crystal & space group & system & theory & result \\
\hline
ScMoB3 & Cmcm & - & r²SCAN & L* value 77; CIE 1976 a* coordinate 0.00; b* 6; CIE 1976 a,b chroma 6 \\
Ag2BeSiS4 & I-4 & - & r²SCAN & per-atom electron population of the occupied Ag(4d) states 9.9; band center ε_4d − E_VBM of occupied Ag states -2.85 eV; per-atom electron population of the occupied Si(3p) states 2.2; per-atom electron population of the occupied S(3p) states 4.7; band center ε_3p − E_VBM of occupied S states -3.22 eV \\
AgCuBeSnTe4 & I-4 & temperature: 600, bands: hse06, carriers: electrons, doping: 19 & phonons at Γ and the response to a field (r2SCAN+rVV10) & static relative permittivity supplied to AMSET 14.7; polar phonon effective energy ħω_eff 21 meV \\
Tl3InSe2 (thallium indium selenide) & C2/m & - & r2SCAN+rVV10 & distance between the nearest indium and selenium atoms 2.81 angstrom; distance between the nearest thallium and selenium atoms 2.98 angstrom \\